Computed values

Gd2S3-type Sc2O3 (space group Pnma) / DFT (PBE) / cell volume 212.7 Å³ / number of formula units Z 4
BaZnGa2 (space group Cmcm) / r2SCAN+SOC / cell volume (16 atoms) 386.2 Å³
reidite (ZrSiO4) (space group I41/a) / PET-OMAD-S+D3(BJ) (machine-learned potential) / cell volume (Z = 4) 231.1 Å³
ZrOsAs (space group P6̄2m) / DFT (PBEsol) / cell volume 146.2 Å³ / number of atoms in the cell 9
SnGe2Si6C (space group Cm) / HSE06 hybrid DFT / cell volume (20 atoms) 394.0 Å³
Sc6FeIn2 (space group P-62m) / r2SCAN meta-GGA / cell volume (9 atoms) 202.1 Å³
fluorite-type SrCl2 (space group Fm-3m) / DFT (PBEsol) / cell volume 329.4 Å³ / number of atoms in the cell 12
K₂Br₃ (space group R3̄c) / r2SCAN meta-GGA / cell volume (hexagonal axes, 30 atoms) 1073 Å³